WZrTiSe₆ (space group Cm, No. 8) / PBEsol+DMFT / largest long-lived d-shell local moment in the paramagnetic state: 0.091 μB / maximum instantaneous local moment of a d shell: 1.508 μB / mass enhancement m*/m: 1.031
TaCu (space group P4/mmm, No. 123) / PBEsol (remark: doubtful) / ⟨vF⟩: 4.722 10⁵ m/s
SrHPO4 (space group P-1) / a search for surface states (r2SCAN) / semilocal-DFT surface bandgap: 5.90 eV
BaH₂I (space group Fmmm, No. 69) / r2SCAN+rVV10 / electron band mass: 0.63 m₀
CuSnVS₄ (space group Imma, No. 74) / r2SCAN / elastic stiffness C11: 133 GPa / elastic stiffness C12: 49.9 GPa / elastic stiffness C13: 54.5 GPa / elastic stiffness C22: 149 GPa / elastic stiffness C23: 73.3 GPa / elastic stiffness C33: 139 GPa
Bi₂₅GaO₃₉ (space group P1, No. 1), Mg dopant on a Ga site / r2SCAN with HSE06 band edges (remark: further charges may be stable) / (2+/1-) CTL above the VBM: 0.65 eV / (2+/1-) CTL below the CBM: 2.78 eV
CuNiAlF₆ (space group P3̄1c, No. 163) / r2SCAN+U / distance to the convex hull: 138 meV atom⁻¹ / volumetric mass density: 4.26 g/cm^3
Mg₈CuAu₂ (space group Immm, No. 71) / r2SCAN / ħω_p (intraband, unscreened): 6.05 eV / minimum Drude plasma frequency over polarization directions: 5.77 eV / ħω of the lowest plasmon: 10.94 eV / localized surface plasmon resonance quality factor −ε1/ε2 at 633 nm: 0.49 / total solar absorptance of an opaque surface: 25 % / luminous transmittance of a 10 nm thick film: 18 %
TiAu₄Zn₅ (space group P4/mmm, No. 123) / r2SCAN / plasma energy: 5.97 eV / root mean square (RMS) electron velocity on the Fermi surface: 8.74 ×10⁵ m/s / product of electrical resistivity ρ and carrier mean free path λ: 12.7 ×10⁻¹⁶ Ω m² / minimum unscreened plasma frequency: 4.80 eV / maximum Drude plasma frequency: 6.47 eV / ρ × λ (best axis): 11.1 ×10⁻¹⁶ Ω m²
ordered PbSnSe₀.₅Te₁.₂₅S₀.₂₅ (space group C2/m, No. 12) / vdW-DF2 (remark: doubtful: it includes the strain energy of another functional's geometry) / ΔHf: -0.38 eV per atom
Ta₂Fe (space group P3̄m1, No. 164), 2.5 GPa / HSEsol (remark: without LO-TO splitting) / highest optical phonon frequency at Γ: 258 cm⁻¹
La6CoIrAu2 (space group P21/c) / r2SCAN / average volume per atom: 30.0 Å³ per atom
AgGeSiP3 (space group Cm), As on Si's site / HSE06 / (0/1-) CTL above the VBM: 0.04 eV / (0/1-) CTL below the CBM: 0.27 eV
InAlO3 (space group R-3) / r2SCAN / calculated band gap: 3.34 eV
CuScS2 (space group P3m1), Cu vacancy, in the growth that favours it most / r2SCAN with HSE06 band edges / formation energy in the 0 charge state with the Fermi level at the valence band maximum: 0.65 eV / formation energy in the -1 charge state with the Fermi level at the valence band maximum: 0.68 eV
Pm-3m FeNi3(100) on Fm-3m SrO(100) / r2SCAN+rVV10 (remark: this method failed a lab check: work of separation) / interfacial work of separation: 1.58 J/m2